Calculated properties

compound & space group & functional & magnetization M [Bohr magnetons per atom] \\
\hline
OsIr3B & P3m1 & r2SCAN & 0.00 \\